Q: What does r²SCAN give for the (101) surface of Zn2MoO4(SeO3) in P21 (ending in O over O, Se (out of MoOSe), MoO (out of MoOSe), 2 O, ZnO2 and Zn, from the bulk band edges)?
A: The CBM depth below vacuum is 4.5 eV.

Task: estimate the r²SCAN+rVV10 result for a (100)-oriented LiHSO4 surface in P21/c (H-terminated, with O and S beneath, from the bulk band edges).
Answer: CBM depth below vacuum 0.5 eV

Q: What does HSE06 give for a (010)-oriented AlInTe3 surface in P21/c (12.2 Å film)?
A: The CBM depth below vacuum is 4.4 eV.

Q: What does r²SCAN give for a (111)-oriented PbLi4O4 surface in Cmcm (O-terminated, with 3 Li beneath, from the bulk band edges)?
A: The CBM depth below vacuum is 4.3 eV.

Task: estimate the vdW-DF3-opt2 result for the (11-20) surface of NaYSSe in R3m (6.0 Å film).
Answer: CBM depth below vacuum 3.2 eV

Q: What does r²SCAN give for a (311)-oriented IrVGe surface in F-43m (V-terminated, with Ge beneath, from the bulk band edges)?
A: The CBM depth below vacuum is 4.2 eV.

Q: What does HSE06 give for a (111)-oriented CsC2O2 surface in C2/m (O-terminated, with C beneath, from the bulk band edges)?
A: The CBM depth below vacuum is 1.1 eV.

Task: estimate the r²SCAN result for the (11-20) surface of hexagonal Ga2S3 in P61 (ending in Ga5S9 over Ga, from the bulk band edges).
Answer: CBM depth below vacuum 4.3 eV

Q: What does r²SCAN give for the (10-10) surface of hexagonal La2O3 in P-3m1 (ending in half a plane of O over LaO, from the bulk band edges)?
A: The CBM depth below vacuum is 0.6 eV.
Measurements on La2O3 (P-3m1) find a surface electron affinity of 1.9 eV.

Q: What does HSE06 give for a (01-12)-oriented TiMgF6 surface in R-3 (F-terminated, with 2 F beneath, from the bulk band edges)?
A: The CBM depth below vacuum is 4.7 eV.

Task: estimate the HSE06 result for the (10-1) surface of Na4P4O8N4H4·2H2O in C2/c (ending in H over H, NaO and O, from the bulk band edges).
Answer: CBM depth below vacuum 0.6 eV

Task: estimate the r²SCAN result for the (21-1) surface of Sr2Cu(BO3)2 in P21/c (ending in O (out of BO2) over O (out of BO), B (out of BO), BO (out of BO2) and Sr2O2, from the bulk band edges).
Answer: CBM depth below vacuum 3.0 eV

Task: estimate the rVV10 result for a two-dimensional crystal of Bi2MgTe4 in R-3m (2 layers).
Answer: CBM depth below vacuum 4.4 eV

Task: estimate the r²SCAN result for a (10-14)-oriented BaTi4P6O24 surface in R-3 (Ti2O4-terminated, with O beneath, from the bulk band edges).
Answer: CBM depth below vacuum 4.5 eV

Q: What does r²SCAN+U give for a (011)-oriented Au2NiF8 surface in P21/c (F-terminated, with F, Au, F and F beneath, from the bulk band edges)?
A: The CBM depth below vacuum is 7.2 eV.

Q: What does r²SCAN give for a (1-11)-oriented InGeTaS5 surface in P-1 (S-terminated, with 2 S beneath, from the bulk band edges)?
A: The CBM depth below vacuum is 5.4 eV.

Q: What does HSE06 give for a (10-1)-oriented Nb2Se9 surface in P-1 (Se-terminated, with Se and Se beneath, from the bulk band edges)?
A: The CBM depth below vacuum is 3.7 eV.

Q: What does HSE06 give for a (210)-oriented HfMg6S8 surface in Fm-3m (terminated by HfS2 (out of Mg2HfS4), with Mg4S4 beneath, from the bulk band edges)?
A: The CBM depth below vacuum is 3.0 eV.

Task: estimate the HSE06 result for the (21-30) surface of GdInO3 in P63cm (ending in In0.5O (out of GdInO3) over half a plane of O, GdIn0.5O (out of GdInO), half a plane of O and GdInO3, from the bulk band edges).
Answer: CBM depth below vacuum 3.0 eV

Q: What does r²SCAN give for a (210)-oriented Sr2BN2I surface in P21/m (terminated by 2 N, with SrN2 beneath, from the bulk band edges)?
A: The CBM depth below vacuum is 1.4 eV.

Task: estimate the r²SCAN result for a (111)-oriented thortveitite-type Sc2Si2O7 surface (O-terminated, with ScO beneath, from the bulk band edges).
Answer: CBM depth below vacuum 2.3 eV

Task: estimate the r²SCAN+rVV10 result for a (0001)-oriented Mo2SeS3 surface in P-6m2 (Se-terminated, with Mo beneath, from the bulk band edges).
Answer: CBM depth below vacuum 4.5 eV

Task: estimate the HSE06 result for a (100)-oriented BaP2O6 surface in P21/c (O-terminated, with O and Ba beneath, from the bulk band edges).
Answer: CBM depth below vacuum 0.6 eV

Q: What does r²SCAN give for the (101) surface of CaMnSn in P4/nmm (ending in Sn over Mn, from the bulk band edges)?
A: The CBM depth below vacuum is 4.1 eV.